Calculated properties

When TaCo intermetallic in No. 187 is calculated with optB88-vdW (remark: another spin order may be lower), the magnetic moment is 0.77 μB/formula unit.

When HgIn intermetallic in No. 166 is calculated with r2SCAN+rVV10, the magnetic moment is 0.00 μB/formula unit.

When lanthanum yttrium oxide (LaY3O6) in No. 206 is calculated with r2SCAN+rVV10, the magnetic moment is 0.00 μB/formula unit.

We ran r2SCAN on scandium zirconium fluoride (ScZrF7) in No. 65 and found that its magnetic moment is 0.00 μB/formula unit.